Computed values

| formula | space group | case | method | remark | result |
|---|---|---|---|---|---|
| Heusler MgNi2In | Fm-3m | - | r2SCAN meta-GGA | - | plasma energy ħω_p 6.6 eV; root-mean-square Fermi velocity 0.66 ×10⁶ m/s; ħω_ln 13 meV; λ-weighted rms phonon frequency √⟨ω²⟩ 16 meV; Eliashberg function moment 2∫ω α²F(ω) dω 66 meV²; median phonon energy weighted by α²F(ω)/ω 14 meV |
| Cs3InBiAs | Ima2 | - | HSE06 hybrid DFT | - | calculated min. direct gap 0.94 eV; calculated energy gap including spin-orbit interaction 0.63 eV |
| Zr₂TiO₆ | No. 14 | - | r2SCAN meta-GGA | - | shear modulus 72 GPa; Young's modulus of elasticity 191 GPa |
| orthorhombic chromium monoboride | - | - | r2SCAN meta-GGA | - | EFG Vzz (Cr) 1.20 ×10²¹ V/m²; EFG asymmetry parameter η at the Cr site 0.92; magnitude of CQ(Cr) 4.34 MHz; highest-frequency Cr NQR line 2.46 MHz; EFG Vzz (B) 0.03 ×10²¹ V/m² |
| SrNiTeO₆ | No. 149 | for T = 300 K | r²SCAN+U | - | frequency below which phonons contribute 50% of κL 79 cm^-1; frequency below which phonons contribute 90% of κL 202 cm^-1 |
| CrH2C4PO4 | Cmce | - | r²SCAN+rVV10 | without LO-TO splitting | highest optical phonon frequency at Γ 2472 cm^-1 |
| Hg₂(AsO₄)F | No. 15 | Li atom occupying a Hg lattice site, 8f position, fractional coordinates 0.15, 0.39, 0.84, with the compound's decomposition products as reservoirs | r²SCAN with HSE06 band edges | further charges may be stable | formation energy ΔEf with the Fermi level at the center of the bandgap 1.45 eV |
| NbSe₄ | No. 124 | - | r2SCAN meta-GGA | - | shear modulus 40.1 GPa; Young's modulus of elasticity 97.3 GPa; Poisson's ratio σ 0.21; density 5.95 g/cc; inverse volume compressibility 56.2 GPa; elastic anisotropy (universal index) 0.45 |
| Sb₈Se₉S₃ | No. 2 | holes | r²SCAN with spin–orbit coupling | The undoped crystal's own electrons and holes change the coefficient by 10 μV/K or more up to 10¹⁸ per cm³ at 900 K, and the second set's often at heavier doping and lower temperature too. Those values hang on the gap, and on giving electrons and holes the same relaxation time. r2SCAN usually makes a gap too narrow. In the DFT code and without spin-orbit coupling, HSE06 gives these bands a gap of 1.48 eV | absolute Seebeck coefficient S(T = 600 K) at doping level N = 1e+18 cm⁻³ 667 μV K⁻¹; absolute Seebeck coefficient S(T = 600 K) at doping level N = 1e+19 cm⁻³ 469 μV K⁻¹; absolute Seebeck coefficient S(T = 600 K) at doping level N = 1e+20 cm⁻³ 272 μV K⁻¹; absolute Seebeck coefficient S(T = 600 K) at doping level N = 1e+21 cm⁻³ 90 μV K⁻¹ |
| K₂ZrS₄ | No. 61 | - | r²SCAN+rVV10 | - | EFG Vzz (Zr) 5.71 ×10²¹ V/m²; EFG asymmetry parameter η at the Zr site 0.80; magnitude of CQ(Zr) 24.3 MHz; highest-frequency Zr NQR line 6.64 MHz |
| ScTaCoRu | No. 99 | - | r2SCAN meta-GGA | - | absorption cross section per unit volume of a small sphere in water from 400 to 700 nm 8.9 μm²/μm³; absorption cross section per unit volume of a small sphere in water from 700 to 1350 nm 4.4 μm²/μm³ |
| Y₂AlGe | No. 38 | - | r2SCAN meta-GGA | - | total magnetic moment per atom 0.00 μ_B/atom |
| Lu2NbPO8 | P-42m | - | r2SCAN meta-GGA | - | static dielectric constant 15.9 |
| TbCdGa | P-62m | - | r2SCAN meta-GGA | - | shear modulus 54 GPa; Young's modulus of elasticity 131 GPa |
| LuAuSTe | No. 166 | - | rVV10 | - | atomic volume 26.8 Å³ per atom |
| CaPb₃Ge₂O₈ | No. 5 | - | DFT (PBEsol) | - | average electronic part of the relative permittivity 5.132; n∞ (orientational average) 2.265 |
| YMnInS₃ | No. 62 | - | r2SCAN meta-GGA | - | average electron effective mass 1.00 m_e |
| IrAu₇ | No. 225 | - | optB88-vdW | - | heat of formation 0.16 eV per atom |
| Pnma Ni2Si(001) on R-3m YOF(0001), fit 2 | - | - | r²SCAN+rVV10 with HSE06 band edges | this method failed a lab check: a barrier's change between two metals on one substrate | Schottky barrier to the conduction band 2.92 eV; Schottky barrier to the valence band 3.74 eV |
| CuPtIrS₄ | No. 74 | - | r2SCAN meta-GGA | - | energy above the hull (EAH) 0.0 meV per atom; energy of cohesion 4.58 eV per atom; density 7.89 g/cc; ΔEf with SOC -0.511 eV per atom |
| Ag6AuGe | Amm2 | - | r2SCAN meta-GGA | - | electronic density of states at the Fermi level N(EF) 0.27 per eV per atom |
| C13H16N2O6S | P1 | - | r²SCAN+rVV10 | - | electron effective mass along [100] 3.9 m_e; electron effective mass in a direction tilted 18 degrees from the perpendicular to the ab plane 44 m_e |
| CaCd₂F₆ | No. 136 | - | r²SCAN shifted to the HSE06 gap | - | long-wavelength refractive index 1.48; electronic part of the relative permittivity (εel) 2.19; n at 589 nm 1.49; Δn(λ → ∞) 0.026; Δn at 589 nm 0.027; Abbe number Vd 74 |
| Rb₃PmTb₂Se₆ | No. 12 | - | r²SCAN+rVV10 | - | atomic volume 30.8 Å³ per atom |
| K₂FeF₅·H₂O | No. 15 | - | r²SCAN+U | - | energy separation to the next valence band of the same spin 0.26 eV |
| CaMg₃SiN₄ | No. 88 | Mg vacancy, 16f position, fractional coordinates 0.02, 0.09, 0.06, synthesis conditions most favouring the defect | r²SCAN with HSE06 band edges | - | formation energy at the VBM for charge state -2 6.39 eV |
| HfScIr₂ | No. 225 | - | WC | - | calculated Eg 0.00 eV |
| Sr₂Pd₄PtGe₃ | No. 115 | - | r2SCAN meta-GGA | - | minimum Pd–Ge interatomic distance 2.44 Å; minimum Pd–Pt interatomic distance 2.65 Å; minimum Sr–Pd interatomic distance 3.25 Å |
| anti-Th3P4-type La₄Sb₃ | - | - | r2SCAN meta-GGA | - | average vacancy-set energy 1.49 eV |
| CrRu | No. 65 | - | r2SCAN meta-GGA | metallic, and in good metals electrons carry most of the heat | B/G 2.09; longitudinal sound velocity 5.83 km/s; transverse sound velocity 3.15 km/s; mean sound speed 3.52 km/s; θD 445 K; amorphous limit of the lattice thermal conductivity 1.2 W/(m K) |
| CaFeCoP₂ | No. 119 | - | HSE06 hybrid DFT | - | heat of formation -0.55 eV per atom |
| zinc monoxide (ZnO) | - | N atom occupying an O lattice site paired with a S atom occupying an O lattice site | PBE0 | N_O–S_O can rearrange into a lower defect | binding energy Eb for N_O²⁺ + S_O⁰ ⇌ (N_O–S_O)²⁺ (energy cost of separating the pair) 1.07 eV; binding energy Eb for N_O⁺ + S_O⁰ ⇌ (N_O–S_O)⁺ (energy cost of separating the pair) 0.82 eV; binding energy Eb for N_O⁰ + S_O⁰ ⇌ (N_O–S_O)⁰ (energy cost of separating the pair) 0.23 eV; binding energy Eb for N_O⁻ + S_O⁰ ⇌ (N_O–S_O)⁻ (energy cost of separating the pair) 0.01 eV |